Computed values

## A-La₂O₃, H–Hf defect pair (Hᵢ–Hf_La)
HSE06 results
remark: a level of Hf_La–H_i(-2) may be missing
pair binding energy for Fermi level at the conduction band minimum (positive means attraction): -0.04 eV

## diamond-cubic Ge (Fd-3m), Bi on Ge's site next to interstitial F
HSE06 results
pair binding energy for Fermi level at the valence band maximum (positive means attraction): 0.25 eV
pair binding energy for Fermi level in the middle of the gap (positive means attraction): 0.49 eV
pair binding energy for Fermi level at the conduction band minimum (positive means attraction): 0.49 eV
pair binding energy for neutral pair from neutral constituents (positive means attraction): 1.24 eV